Calculated properties

formula, symmetry, functional, highest linear electro-optical (Pockels) coefficient [pm/V], max. electro-optic FOM (n³r) [pm/V], largest n³r divided by the dielectric constant along the field [pm/V]
BaGe2P2, #105, r2SCAN, 3.46, 114, 6.71